First-principles data

| crystal | symmetry | functional | result |
|---|---|---|---|
| Ti-Ga compound Ti2Ga | P6_3/mmc, No. 194 | DFT-PBE | unit cell volume 97.20 Å³; number of atoms in the cell 6 |
| C5H6N2O4 | P-1, No. 2 | rVV10 | unit cell volume 316.9 Å³; number of formula units Z 2 |